Cu$_2$In$_4$Ni (space group R$\bar{3}$m) by PET-MAD-S 1.6 (machine-learned potential) → lowest zone-center optical phonon frequency (negative if imaginary) 75.04 cm^-1
C$_{14}$H$_{26}$N$_2$O$_{10}$ (space group P1) by r2SCAN+rVV10 → energy above the hull (EAH) 146 meV per atom, cohesive energy 4.50 eV atom⁻¹, volumetric mass density 1.53 g/cm^3
CuCdGaS3 (space group Cm) by DFT (r2SCAN) → electron effective mass along the b axis 0.14 m0, electron effective mass in a direction tilted 31 degrees from the a axis 0.16 m0, m$_e$* at 31° from the ab-plane normal 0.17 m0
Ca2Co3O8 (space group P-1) by r2SCAN+U → average on-site force constant of Ca 146 N/m, average on-site force constant of Co 522 N/m, average on-site force constant of O 237 N/m
4H-SiC(0001) with a VRh$_3$ overlayer by r2SCAN with HSE06 band edges (remark: this method failed its lab check) → n-type Schottky barrier height 1.27 eV, p-type Schottky barrier height 1.86 eV
Ba$_2$Ga$_4$InPt$_3$ (space group P$\bar{4}$m2) by DFT (r2SCAN) → density of states at the Fermi level 0.58 per eV per atom
B$_6$Dy$_2$Re (space group Pbam) by DFT (r2SCAN) → average imaginary part of the interband relative permittivity (800–2500 nm) 18
KReH2Cl8 (space group P-1) by r2SCAN+rVV10 → electron effective mass 5.40 m0
Dy$_3$Zn$_{11}$ (space group Immm) by DFT (r2SCAN) → free-carrier plasma frequency 4.18 eV, Fermi velocity v$_F$ (rms) 5.37 ×10⁵ m/s, ρ·λ 16.3 ×10⁻¹⁶ Ω m², minimum plasma frequency 3.49 eV, max. plasma freq. 5.17 eV, ρ$_{0λ}$ along the best axis 11.4 ×10⁻¹⁶ Ω m²
Pt$_3$Se$_7$TeZr (space group P3m1), P on the Se site (site 7 of 7), site fraction 1/21 by r2SCAN+D3(BJ) → substitution energy 0.18 eV
GdLaTl$_6$ (space group P4/mmm) by DFT (r2SCAN) → 5d orbital population per La atom (occupied states) 2.3, barycentre of the filled part of the La 5d band referenced to the Fermi energy -2.09 eV, 4f orbital population per La atom (occupied states) 0.1, barycentre of the filled part of the La 4f band referenced to the Fermi energy -1.28 eV, 5d orbital population per Gd atom (occupied states) 2.2, barycentre of the filled part of the Gd 5d band referenced to the Fermi energy -2.06 eV
Ba3Al2Sn4 (space group C2/m) by DFT (r2SCAN) → ε$_2$ at 3 eV excluding the intraband (Drude) term 19, ε$_2$ at 5 eV excluding the intraband (Drude) term 5.9
C$_9$H$_{18}$N$_4$O$_5$ (space group P2$_1$) by r2SCAN+rVV10 → m$_e$* at 6° from the (100) plane normal 3.0 m0, electron effective mass at 6° from the c axis 9.9 m0, electron effective mass along the b axis 28 m0
AgAu$_2$Pd(111) slab (space group P4/mmm), AgAu2Pd termination above AgAu2Pd by DFT (r2SCAN) → surface energy σ 1.05 J m-2
CO (space group Pnma) by r2SCAN+D3(BJ) → lowest zone-center optical phonon frequency (negative if imaginary) 42.67 cm^-1
Mg$_7$O$_8$Sr (space group P3m1) by rigid-ion Morse (force field) → shear modulus (VRH average) 20.47 GPa, polycrystalline Young's modulus (Hill) 57.61 GPa, C$_{11}$ 133.4 GPa, C$_{12}$ 100.7 GPa, C$_{13}$ 88.95 GPa, C$_{33}$ 113.2 GPa